Computed values

r2SCAN+rVV10 with HSE06 band edges predicts that Pnma Bi2S3(100) on Fd-3m Si(110) has a band offset VBM(Bi2S3) − VBM(Si) of -1.47 eV and a band offset CBM(Bi2S3) − CBM(Si) of -0.960 eV.
r2SCAN+rVV10 with HSE06 band edges predicts that F-43m BP(110) on Pnma NdRhO3(100) (remark: 4f levels left out) has a band offset VBM(BP) − VBM(NdRhO3) of 1.62 eV and a band offset CBM(BP) − CBM(NdRhO3) of 1.31 eV.
r2SCAN+rVV10 with HSE06 band edges predicts that a film of F-43m AlAs(110) on P41212 SiO2(100) has a band offset VBM(AlAs) − VBM(SiO2) of 2.65 eV and a band offset CBM(AlAs) − CBM(SiO2) of -2.92 eV.
r2SCAN+rVV10 with HSE06 band edges gives a film of P63/mmc CuAlO2(10-10) on I4/m Ba2CaWO6(001) a band offset VBM(CuAlO2) − VBM(Ba2CaWO6) of 2.12 eV and a band offset CBM(CuAlO2) − CBM(Ba2CaWO6) of 1.38 eV.
r2SCAN+rVV10 with HSE06 band edges gives a film of Cmcm AgCuS(010) on P4/nmm BiOBr(001) a band offset VBM(AgCuS) − VBM(BiOBr) of 1.76 eV and a band offset CBM(AgCuS) − CBM(BiOBr) of 0.0957 eV.
r2SCAN+rVV10 with HSE06 band edges gives a film of Fm-3m LiF(100) on P4/nmm AgLaOS(001), coincidence cell 2 a band offset VBM(LiF) − VBM(AgLaOS) of -5.36 eV and a band offset CBM(LiF) − CBM(AgLaOS) of 4.09 eV.
r2SCAN+rVV10 with HSE06 band edges predicts that Pnma SrZrO3(001) on P42/mnm MnF2(100) has a band offset VBM(SrZrO3) − VBM(MnF2) of -0.98 eV and a band offset CBM(SrZrO3) − CBM(MnF2) of -0.49 eV.
r2SCAN+rVV10 with HSE06 band edges gives Pmc21 AlInN2(100) [wurtzite (11-20)] on Fm-3m K2Te(110) a band offset VBM(AlInN2) − VBM(K2Te) of -0.43 eV and a band offset CBM(AlInN2) − CBM(K2Te) of -0.70 eV.